crystal, symmetry, system, functional, remark, surface energy γ [J m-2]
Nb2W2Mo, Fmm2, "(010) surface, slab thickness = 6.8 Å", BEEF-vdW, doubtful: it includes the strain energy of another functional's geometry, 2.9
LuAg4, I4/m, (310) surface, DFT-r2SCAN, -, 1.3
Ti2PdCu2Zn2, R-3m, "(10-11) surface, 10.8 Å film", PET-OMat-S (machine-learned potential), -, 1.9
BeCdAs4, F222, (311) surface, r2SCAN+rVV10, may be polar, 0.7
Y2RhSn, P2_1/m, "(100) surface, slab thickness = 5.8 Å", DFT-PBEsol, -, 1.1
D019 Fe3Ga, -, (0001) surface, DFT-r2SCAN, -, 1.9
ReAu11Bi6Sb12Te6, P-3, (20-21) surface, DFT-r2SCAN, -, 0.5
ZrTi4Ir, C2/m, "(100) surface, slab thickness = 4.0 Å", HSE03, doubtful: it includes the strain energy of another functional's geometry, 2.4
Cu7GaSi2, I4/mmm, "(100) surface, slab thickness = 7.9 Å", r2SCAN+SOC, doubtful: it includes the strain energy of another functional's geometry, 1.2
Ag2HgSiSe4, I-42m, (001) surface, r2SCAN+rVV10, may be polar, 1.1
rhombohedral BiFeO3, R3c, "(11-20) surface, ending in O over O and O", r2SCAN+U, -, 1.1
BaSrTiSe4, P2_1/m, "(10-1) surface, top layer Sr, then Se", r2SCAN+rVV10, -, 0.4